DFT results

crystal, space group, functional, result
orthorhombic titanium tungsten germanide (Ti2WGe6), "C222, #21", r2SCAN meta-GGA, interband ε2 (0.5 eV) 48; interband ε2 (0.75 eV) 33; interband ε2 (1 eV) 26; interband ε2 (1.25 eV) 27; interband ε2 (1.5 eV) 25; interband ε2 (2 eV) 29
rhombohedral Ag-In-Ga compound Ag2InGa, "R3m, #160", r2SCAN meta-GGA, interband ε2 (0.5 eV) 84; interband ε2 (0.75 eV) 61; interband ε2 (1 eV) 42; interband ε2 (1.25 eV) 30; interband ε2 (1.5 eV) 22; interband ε2 (2 eV) 15
monoclinic Mo-Ni-Ru compound MoNiRu, "P21/m, #11", r2SCAN meta-GGA, interband ε2 (0.5 eV) 94; interband ε2 (0.75 eV) 81; interband ε2 (1 eV) 69; interband ε2 (1.25 eV) 56; interband ε2 (1.5 eV) 50; interband ε2 (2 eV) 42
monoclinic actinium silver oxide (Ac4AgO7), "C2/m, #12", r2SCAN meta-GGA, interband ε2 (3 eV) 0.59; interband ε2 (5 eV) 1.5
hexagonal niobium rhenium silicide (NbReSi), "P-62m, #189", r2SCAN meta-GGA, interband ε2 (3 eV) 22; interband ε2 (5 eV) 12
orthorhombic Ca-Pd-Bi compound Ca3Pd4Bi8, "Pbam, #55", r2SCAN+rVV10, interband ε2 (0.5 eV) 83; interband ε2 (0.75 eV) 53; interband ε2 (1 eV) 38; interband ε2 (1.25 eV) 34; interband ε2 (1.5 eV) 28; interband ε2 (2 eV) 18
monoclinic Y-Zn-Al compound Y3Zn4Al7, "C2/m, #12", r2SCAN meta-GGA, interband ε2 (0.5 eV) 86; interband ε2 (0.75 eV) 43; interband ε2 (1 eV) 28; interband ε2 (1.25 eV) 25; interband ε2 (1.5 eV) 27; interband ε2 (2 eV) 29
monoclinic rhodium hafnium telluride (RhHfTe4), "P2/m, #10", r2SCAN+rVV10, interband ε2 (0.5 eV) 9.2; interband ε2 (0.75 eV) 15; interband ε2 (1 eV) 11; interband ε2 (1.25 eV) 9.4; interband ε2 (1.5 eV) 10; interband ε2 (2 eV) 15
monoclinic barium platinum arsenide (Ba2PtAs2), "C2/m, #12", r2SCAN+rVV10, interband ε2 (3 eV) 7.8; interband ε2 (5 eV) 6.9
tetragonal lanthanum iron cobalt silicide (La2FeCoSi2), "P-4m2, #115", r2SCAN meta-GGA, interband ε2 (3 eV) 14; interband ε2 (5 eV) 8.5
Cu3Au2Ga, Cmmm, r2SCAN meta-GGA, interband ε2 (3 eV) 9.0; interband ε2 (5 eV) 5.6
tetragonal Zn-In-Ga compound Zn2InGa2, "I4/mmm, #139", r2SCAN meta-GGA, interband ε2 (3 eV) 9.1; interband ε2 (5 eV) 1.9